DFT results

Within r2SCAN+rVV10, CsIn2NpBr6 (R3) is found to have a V/N of 38.7 Å³/atom.

Cu5InF8 (R-3m) was studied in SevenNet-l3i5 (machine-learned potential), where its V/N equals 13.5 Å³/atom.